Formula	Space group	Functional	Fröhlich coupling constant αh	Electron polaron coupling constant α
ordered Ba0.5Sr0.5TiO3	I4mm	DFT (r2SCAN)	3.2	2.3